AlGaS₃ (C2/m)
functional: PET-MAD-S 1.6 (machine-learned potential)
volume of the unit cell: 379.5 Å³
number of atoms in the cell: 20